Simulation summary

* PbFeC2O6 (R-3m): HSE06 maximum atom-resolved spin moment 3.700 Bohr magnetons
* GaP, B interstitial migration, charge state +1: HSE06 3D migration barrier 0.91 eV